{"formula": "KZnH₃ (potassium zinc hydride)", "sg": "C2/c", "xc": "r2SCAN", "magnetic moment [μB/formula unit]": 0.00}
{"formula": "FeO₂ (iron oxide)", "sg": "Pca2₁", "xc": "r2SCAN+U", "magnetic moment [μB/formula unit]": 0.00}
{"formula": "K₄GaCr₂F₁₂ (potassium gallium chromium fluoride)", "sg": "I4₁md", "xc": "r2SCAN", "magnetic moment [μB/formula unit]": 0.00}
{"formula": "Ca2Cu2CoO2S2", "sg": "I4/mmm", "xc": "PBEsol", "remark": "another spin order may be lower", "magnetic moment [μB/formula unit]": 1.41}
{"formula": "AgSrSeF", "sg": "P4/nmm", "xc": "r2SCAN", "magnetic moment [μB/formula unit]": 0.00}
{"formula": "MnZn₄ intermetallic", "sg": "Im3̄m", "xc": "PBE", "remark": "not the ground state", "magnetic moment [μB/formula unit]": 0.00}
{"formula": "WMnO₃F₃", "sg": "P1", "xc": "r2SCAN+U", "magnetic moment [μB/formula unit]": 0.00}
{"formula": "orthorhombic Cu₂BaSe₂", "xc": "PBE", "magnetic moment [μB/formula unit]": 0.00}
{"formula": "Zr₂CrPd intermetallic", "sg": "P4/mmm", "xc": "r2SCAN", "magnetic moment [μB/formula unit]": 1.26}
{"formula": "LaAgCdP₂ (lanthanum silver cadmium phosphide)", "sg": "P3m1", "xc": "r2SCAN", "magnetic moment [μB/formula unit]": 0.00}
{"formula": "LaOsPO", "sg": "P4/nmm", "xc": "r2SCAN", "magnetic moment [μB/formula unit]": 0.00}
{"formula": "V4Fe3Ir4Be5", "sg": "P-43m", "xc": "r2SCAN", "magnetic moment [μB/formula unit]": 0.00}
{"formula": "Mn2RhIn", "sg": "F-43m", "xc": "HSE06", "remark": "not the ground state", "magnetic moment [μB/formula unit]": 8.52}
{"formula": "Ba₂Cu₂Te (barium copper telluride)", "sg": "R3̄m", "xc": "PBEsol", "magnetic moment [μB/formula unit]": 0.00}
{"formula": "ErNiRu", "sg": "Imma", "xc": "r2SCAN", "remark": "4f moments left out", "magnetic moment [μB/formula unit]": 0.00}
{"formula": "BaCaFeN₂ (barium calcium iron nitride)", "sg": "C2/m", "xc": "PBEsol", "remark": "other calculations of this phase find no net moment", "magnetic moment [μB/formula unit]": 1.89}